{"formula": "Pt2TeIBr", "sg": "Imm2, No. 44", "xc": "r2SCAN+D4", "formation energy from the elements [eV per atom]": -0.3}
{"formula": "Y2(CN2)3", "sg": "C2/m, No. 12", "xc": "r²SCAN", "volume per atom [Å³/atom]": 13}